Ga2Al3O8 in C2/m, monoclinic by r2SCAN meta-GGA => cell volume (26 atoms) 252.6 Å³, volume per atom 9.716 Å³
Rb2In2PbSn in P4mm, tetragonal by BLYP => cell volume 249.2 Å³, number of formula units Z 1, volume per atom 41.53 Å³